First-principles data

r²SCAN gives InCu₄Y₅ [No. 123] a formation energy from the elements of -0.30 eV atom⁻¹.
r²SCAN gives the (001) surface plane of tetragonal ErLiO₂ (outermost layer O, subsurface LiEr) a surface formation energy of 0.84 J/m².
r2SCAN+rVV10 gives Tl₄H₄Te₂O₁₀·10H₂O [No. 2] a V_zz at the Te nucleus of 11.6 ×10²¹ V/m² and an asymmetry parameter of the electric field gradient at Te of 0.67.
HSE predicts that the (001) surface plane of Ag₇Au₃ [No. 12] (t_film = 14.3 Å) has a work function Φ of 4.34 eV.
r2SCAN and r2SCAN+rVV10 predicts that rock-salt strontium telluride [No. 225] has an ω_LO,max of 167 cm-1.
r2SCAN+rVV10 predicts that the CuPd (110)/BaO-terminated cubic perovskite-type BaZrO₃ (001) interface (remark: this method failed a lab check: a work of adhesion's change between two substrates) has a work of separation of 1.07 J/m², a work of adhesion (capped at twice the metal surface energy) of 1.07 J/m² and a contact angle of 117 deg.
r2SCAN+rVV10 gives the 121Sb Mössbauer spectrum of AgSbTe [C2/m] a Sb isomer shift δ (vs. InSb) of -3.31 mm/s, a Sb quadrupole interaction eQV_zz of 6.45 mm/s, a V_zz at the Sb nucleus of 14.7 ×10²¹ V/m² and an asymmetry parameter of the electric field gradient at Sb of 0.98.
r²SCAN predicts that Mg at the Zr position paired with an interstitial F atom (Mg_{Zr}–Fᵢ) in monoclinic zirconia (remark: Mg_Zr–F_i(-1) can rearrange into a lower defect; Mg_Zr–F_i can rearrange into a lower defect) has an ε(-1/-3) − E_v of 1.28 eV.
r²SCAN predicts that ZnPdO3 [R-3] has a D_calc of 6.89 g/cm3, a ΔE vs. competing phases of 27 meV atom⁻¹ and a cohesive energy (E_coh) of 3.76 eV atom⁻¹.
r2SCAN+rVV10 and r2SCAN predicts that BeMgTe₂ [No. 122] has a Fröhlich polaron constant α of conduction electrons of 0.485, an electron-polaron binding energy E_b of 21 meV, a conduction-band polaron mass of 0.40 m_e, a valence-band Fröhlich constant of 0.639, a binding energy E_pol of a hole polaron of 28 meV and an average longitudinal optical (LO) phonon energy of 43 meV.
In the lab, LiFeO2 (cubic, Fm-3m) shows a density of 4.368 g/cm³ (single crystal). r2SCAN+U predicts that beta-NaFeO2-type lithium iron(III) oxide has a D_calc of 3.57 g/cm3 and a ΔE vs. competing phases of 12 meV atom⁻¹.
r²SCAN gives LaGe on CdTe(110) an interface energy E_int of -0.85 J/m².
When Se (trigonal, P3121) at ambient pressure is measured, the highest zone-centre phonon is 237 cm⁻¹ (A1 mode, Raman scattering). rVV10 predicts that rhombohedral Se [R-3] (at 4 GPa) (remark: without LO-TO splitting) has a highest Γ-point phonon frequency of 196 cm-1.
r²SCAN predicts that FrVTeO6 [Imma] has an effective hole mass parallel to a of 1.1 m_e, an effective mass of holes in the c direction of 5.0 m_e and an effective mass of holes in the b direction of 7.4 m_e.
r²SCAN gives Ba6AuAs [P-31c] an atomic volume of 54.5 Å³/atom.
r2SCAN+U gives MnFrAtO₆ [No. 149] a formation energy from the elements of -1.08 eV atom⁻¹.
r²SCAN predicts that MgAs2 [I4122] (at 2 GPa) (remark: without LO-TO splitting) has a highest Γ-point phonon frequency of 314 cm-1.
r²SCAN gives a neutral missing In atom (V_{In}) in In₂CuRh₄Fe [No. 123] (Wyckoff position 1c at (0.5, 0.5, 0), In-rich limit) (remark: ends as Rh on In's site beside a vacancy of Rh) a defect formation enthalpy ΔH_f of 2.99 eV.
r2SCAN with HSE06 band edges predicts that a Si interstitial (Siᵢ) in chalcopyrite magnesium silicon phosphide [No. 122] (remark: further charges may be stable) has a number of unpaired electrons (q = +3) of 1, a number of unpaired electrons (q = +2) of 0.00 and a number of unpaired electrons (q = 0) of 0.00.
HSE gives NpAg₂CaS₄ [No. 119] a calculated minimum direct band gap of 0.61 eV.
r2SCAN+rVV10 gives a two-dimensional structure of PtSnTiSe₆ [No. 149] (4L) a cleavage energy of 0.28 J/m².
r2SCAN with the coupling to phonons predicts that ZnAg₃Ba₄ [No. 25] has a r2SCAN Sommerfeld coefficient of 21.02 mJ/(mol K²).
r2SCAN+rVV10 with HSE06 band edges gives MgGeP₂ (100) covered by tetragonal MoO₂ (100) (remark: this method failed a lab check: a barrier's change between two metals on one substrate) a Φ_Bn of 1.08 eV and a Φ_Bp of 1.01 eV.
HSE predicts that V₃MoP₆O₂₄ [No. 1] has a largest absolute integrated magnetization in any Mo atomic sphere of 1.05 μ_B and a largest absolute integrated magnetization in any V atomic sphere of 0.81 μ_B.
r²SCAN gives InAuNb₂ [No. 139] a V_zz at the Nb nucleus of 3.27 ×10²¹ V/m², an asymmetry parameter of the electric field gradient at Nb of 0.00, an absolute value of eQV_zz/h at the niobium nucleus of 25.3 MHz, a highest-frequency Nb NQR line of 4.22 MHz, a V_zz at the In nucleus of -14.3 ×10²¹ V/m² and an asymmetry parameter of the electric field gradient at In of 0.00.
r²SCAN predicts that Zn₁₆PdHf₂ [No. 160] has an unscreened Drude plasma energy of 3.99 eV, an energy of the lowest plasmon mode of 13.41 eV, a solar absorptivity of the opaque material of 40 %, a T_lum (film thickness 10 nm) of 20 %, a spectral width of the hyperbolic regime of 0.00 eV and an average interband ε₂ between 800 and 2500 nm of 44.
r²SCAN predicts that GaCoZr [No. 189] has a per-axis rms displacement of Zr atoms from equilibrium at 298 K of 0.069 angstrom, a per-axis rms displacement of Co atoms from equilibrium at 298 K of 0.072 angstrom and a per-axis rms displacement of Ga atoms from equilibrium at 298 K of 0.075 angstrom.
r2SCAN with HSE06 band edges gives C at the P position (C_{P}) in SnCd₂SiP₄ [No. 82] (at the chemical potential limit most favorable to the defect) (remark: further charges may be stable) a formation energy E_f of the defect with charge +3 for a Fermi level at the top of the valence band of 3.25 eV, a formation energy E_f of the defect with charge +2 for a Fermi level at the top of the valence band of 3.33 eV, a formation energy E_f of the defect with charge +1 for a Fermi level at the top of the valence band of 3.61 eV, a formation energy E_f of the defect with charge 0 for a Fermi level at the top of the valence band of 3.12 eV and a formation energy E_f of the defect with charge -1 for a Fermi level at the top of the valence band of 3.27 eV.
r²SCAN predicts that MoCr2MnB4 [Pmm2] has a shortest B–B bond length of 1.79 angstrom, a nearest-neighbour Cr–B distance of 2.19 angstrom, a nearest-neighbour Mn–B distance of 2.20 angstrom and a nearest-neighbour Mo–B distance of 2.24 angstrom.
r²SCAN gives MgRu2Sb2 [I4/mmm] an ω_p of 3.70 eV, a root-mean-square Fermi velocity of 5.43 ×10⁵ m/s, a figure of merit ρ_0λ of 20.0 ×10⁻¹⁶ Ω m², a smallest intraband plasma frequency of 3.50 eV, a largest principal value of ω_p of 4.07 eV and a resistivity scaling figure of merit ρλ for the best axis of 16.1 ×10⁻¹⁶ Ω m².
r²SCAN predicts that Mg₂V₂O₇ (magnesium pyrovanadate) [No. 2] has a bulk modulus B of 88 GPa.
r²SCAN gives Sn₆V₆Zr [No. 191] an ε_2 at 3 eV excluding the intraband (Drude) term of 14 and an ε_2 at 5 eV excluding the intraband (Drude) term of 15.